Computed values

CsCl-type lead(II) selenide
functional: HSE06 hybrid DFT
bandgap calculated with spin–orbit coupling (SOC): 0.00 eV
measured: PbSe (cubic, Fm-3m): band gap 0.28 eV

monoclinic GaAlO₃
functional: r2SCAN+rVV10
enthalpy of formation: -2.75 eV per atom

NH4FePO4·H2O [Pc]
functional: r2SCAN+U+rVV10
mn* at 19° to the bc-plane normal: 0.71 mₑ
b-axis electron effective mass: 0.75 mₑ
conduction-band effective mass at 19° from the c axis: 0.90 mₑ

C₁₃H₁₁CdCl₂NO₅ [P2₁], (1 0 1̄) face, H-terminated, with H (out of HCl), CN, H (out of C₂H), C₂H₂ (out of C₂H₃), 3 C, H, H (out of C₂H₃), 2 C (out of C₂H), Cl (out of HCl) and Cl beneath
functional: r2SCAN+rVV10
shift of the outer H atoms toward the vacuum, relative to the slab midplane: -0.67 Å

NaTl2InBr4 [P2/m]
functional: r2SCAN+rVV10
me*: 0.36 mₑ

crystalline Ti3Tl on amorphous ZrO2
functional: r2SCAN meta-GGA
remark: a learned potential made the glass
workfunction of the detached gate metal: 3.611 eV
W_sep (unrelaxed): 4.381 J m-2

MgZn2Al3 [Immm]
functional: r2SCAN meta-GGA
first-neighbor distance r(Zn–Zn): 2.43 Å
shortest Zn–Al bond length: 2.49 Å
shortest Mg–Zn bond length: 2.86 Å

Te₄₀Sb₃₇Ga₁₇Se₆ glass
functional: r2SCAN+rVV10
remark: a learned potential made the glass
harmonic phonon specific heat at 500 K: 0.219 J g⁻¹ K⁻¹
harmonic phonon specific heat at 600 K: 0.220 J g⁻¹ K⁻¹

FrNiPS₄ [I4/mcm]
functional: r2SCAN+rVV10
average Bader volume per Fr atom: 42.7 Å³
average Bader volume per Ni atom: 16.6 Å³
average Bader volume per P atom: 10.8 Å³
average Bader volume per S atom: 32.5 Å³

ordered GaAs₀.₂₅P₀.₇₅ [P4̄3m], hole-type charge carriers
functional: r2SCAN + SOC
Seebeck coefficient (1e+18 cm⁻³ doping, 600 K): 599 uV/K
Seebeck coefficient (1e+19 cm⁻³ doping, 600 K): 402 uV/K
Seebeck coefficient (1e+20 cm⁻³ doping, 600 K): 219 uV/K
Seebeck coefficient (1e+21 cm⁻³ doping, 600 K): 81 uV/K

2-MnP4 [P-1], (100) surface, ending in P over P and P
functional: r2SCAN meta-GGA
surface energy per unit area: 1.45 J m-2

HfTi₂Ni₄Sb₄ [I4̄2m]
functional: r2SCAN meta-GGA
effective hole mass parallel to the ab plane: 1.1 mₑ
effective mass of holes in the c direction: 1.2 mₑ

cadmium carbodiimide [R3̄m]
functional: HSEsol
theoretical smallest direct gap: 3.66 eV
bandgap calculated with spin–orbit coupling (SOC): 3.59 eV
ρ_calc: 4.91 g/cm³
decomposition energy ΔEd (compound minus competing phases): 63 meV/atom

MnCuAu5 [P4/mmm]
functional: r2SCAN meta-GGA
EFG Vzz (Mn): 0.29 ×10²¹ V/m²
quadrupole asymmetry parameter for manganese: 0.30
Mn quadrupolar coupling constant CQ (absolute value): 2.29 MHz
max. NQR freq. (Mn): 0.674 MHz
EFG Vzz (Cu): -0.88 ×10²¹ V/m²
quadrupole asymmetry parameter for copper: 0.07

RbPbCrCl6 [P312]
functional: r2SCAN+U+rVV10
density of states effective mass for electrons: 11 mₑ
Nc at 300 K: 8.8e+20 cm^-3
energy separation to the next conduction band of the same spin: 0.01 eV
hole effective mass mp*: 36 mₑ
effective hole mass for density of states calculations: 18 mₑ
effective DOS Nv (T = 300 K): 2e+21 cm^-3

SrSn₃Te₄ [Cmmm]
functional: r2SCAN+rVV10
me*: 0.16 mₑ

CdAs₂PbO₆ [R3], on the lattice of CdSb2PbO6
functional: r2SCAN meta-GGA
lowest optical phonon frequency at Γ (imaginary shown as negative): 56.87 1/cm
relative permittivity εr (electronic contribution, averaged over directions): 4.451
isotropically averaged refractive index n(λ → ∞): 2.110

Sc₂Rh₅Ir [Pbam]
functional: r2SCAN meta-GGA
bare intraband plasma frequency ħω_p: 4.91 eV
unscreened plasma energy (minimum over polarisation directions): 4.83 eV
lowest plasmon frequency: 9.78 eV
plasmonic quality factor −ε1/ε2 at 633 nm: 0.99
fraction of incident sunlight absorbed by an opaque specimen: 29 %
visible light transmission (VLT) through a 10 nm film: 20 %

TiWPtAl₃ [Amm2]
functional: r2SCAN+SOC
remark: doubtful: it includes the strain energy of another functional's geometry
enthalpy of formation: -0.51 eV per atom

Pd₁₄CuBi [Amm2]
functional: r2SCAN meta-GGA
shortest Pd–Cu bond length: 2.75 Å
first-neighbor distance r(Pd–Pd): 2.75 Å
shortest Pd–Bi bond length: 2.76 Å

hexagonal titanium(0001)/orthorhombic magnesium niobate (100)
functional: r2SCAN+rVV10 with HSE06 band edges
remark: this method failed a lab check: a barrier's change between two metals on one substrate
electron Schottky barrier: 0.551 eV
hole Schottky barrier: 4.63 eV

CsCdScSe₃ [P2₁/m]
functional: r2SCAN + SOC
depth of the split-off band below the valence-band maximum: 0.33 eV
SOC-induced valence-band spin splitting: 0.00 meV
valence-band spin-splitting constant: 0.00 eV Å
conduction-band spin splitting: 0.00 meV
spin-splitting parameter α of the conduction band: 0.00 eV Å

Fm-3m Pt(110) on P63/mcm Hf5Ge3(10-10)
functional: r2SCAN+rVV10
interfacial work of separation: 5.81 J m-2
shortest nearest-neighbor distance across the interface: 2.46 Å
Φ(Pt) − Φ(Hf₅Ge₃): 1.69 eV

Y₂GaSbO₇ [Imma]
functional: HSE06 hybrid DFT
theoretical smallest direct gap: 4.35 eV
bandgap calculated with spin–orbit coupling (SOC): 4.35 eV
theoretical minimum direct band gap with spin-orbit coupling: 4.35 eV